Simulation summary

[BEEF-vdW] Sr2Ag3AlSn4 [P-4m2], neutral Ag vacancy (5-fold site), 30-atom cell: DOS near EF (about ±0.4 eV) = 0.327 states/eV per atom
[DFT-HSE06] CuAlSeS [I212121], F_Se defect: (+/-) defect level above the top of the valence band = 1.73 eV, (+/-) defect level below the bottom of the conduction band = 0.89 eV
[r2SCAN+rVV10 with HSE06 band edges] tetragonal LaOF (100) covered by orthorhombic GdAlO3 (100) (remark: 4f levels left out): VBO (film relative to the substrate) = -0.906 eV, CBO (film relative to the substrate) = -0.463 eV
[DFT-PBEsol] Li2MnSnSe4 [I-4], +3% biaxial (110) strain at constant perpendicular cell length: magnetization M = 0.00 Bohr magnetons per atom
[HSE06 with spin–orbit coupling] wolframite-type ScNbO4, electron transport: maximum S²σ/τ at room temperature = 20 ×10¹⁰ W/(m K² s), maximum S²σ/τ at 600 K = 38 ×10¹⁰ W/(m K² s), maximum S²σ/τ at 900 K = 42 ×10¹⁰ W/(m K² s)
[DFT-r2SCAN] Sc2AsTe [R-3m]: E_f = -1.53 eV/atom
[DFT (LDA)] HfO2 [Pca21], +1% uniaxial deformation along [100], cell otherwise fixed: calculated electronic band gap = 4.24 eV; vs expt.: unstrained HfO2 (phase not stated): band gap 5.65 eV (indirect)
[DFT-HSE06] CaSO3 [Ama2]: calculated electronic band gap = 6.32 eV
[DFT-r2SCAN] Y4PSe3 [I4/mmm]: density of states at the Fermi level = 0.37 per eV per atom
[r2SCAN+U] TlCrMoF6 [C2/c]: AFM ordering temperature (TN) = 18 K, magnetic transition temperature (MFA) = 61 K, TCW = 41 K, bandwidth of spin-wave excitations = 17 meV, maximum magnon velocity v_max = 1.4 km s⁻¹
[DFT-HSE06] Li7N2H [R-3m]: calculated smallest direct gap = 2.43 eV, calculated band gap with SOC = 1.66 eV
[r2SCAN with spin–orbit coupling] Mg2ZnSe2S [Cmc21], holes: 900 K Seebeck coefficient when doped to 1e+18 carriers per cubic centimeter = 726 μV/K, 900 K Seebeck coefficient when doped to 1e+19 carriers per cubic centimeter = 528 μV/K, 900 K Seebeck coefficient when doped to 1e+20 carriers per cubic centimeter = 333 μV/K, 900 K Seebeck coefficient when doped to 1e+21 carriers per cubic centimeter = 158 μV/K
[r2SCAN+U] MnInCr2O6 [P1], T/K = 300: frequency at 50% cumulative lattice thermal conductivity for 100 nm grains = 96 cm-1, frequency at 90% cumulative lattice thermal conductivity for 100 nm grains = 279 cm-1
[DFT-r2SCAN] La5Pb4 [Pnma]: DOS at EF with SOC = 0.42 per eV per atom
[r2SCAN+rVV10] TlMn3AuTe4 [Ima2]: average volume per atom = 30.5 Å3/atom
[PET-OMAD-S (machine-learned potential)] CdPb4S5 [I4/mmm], under uniaxial strain of +1% in the [100] direction: average volume per atom = 24.8 Å3/atom